We ran r2SCAN+rVV10 with HSE06 band edges on Si-site P in monoclinic Ag2CdSiTe2Se2 (No. 5) (remark: further charges may be stable) and found that its ε(+1/-1) − Ev is 0.88 eV and its Ec − ε(+1/-1) is 0.45 eV.